First-principles data

film of a-B0.7Dy0.3O1.5 on 4H-SiC by r2SCAN with hybrid band edges (remark: a learned potential made the glass; this method failed a lab check: barrier for electrons; 4f levels left out) => ΔE_c (B0.7Dy0.3O1.5 relative to 4H-SiC) 2.364 eV
LaCoHf2N4 [Cmcm, No. 63] by DFT-r2SCAN => La 5d projected DOS at the Fermi level (states/eV per La atom) 0.17, La 4f projected DOS at the Fermi level (states/eV per La atom) 0.063, Co 3d projected DOS at the Fermi level (states/eV per Co atom) 0.83, Hf 5d projected DOS at the Fermi level (states/eV per Hf atom) 0.19, N 2p projected DOS at the Fermi level (states/eV per N atom) 0.077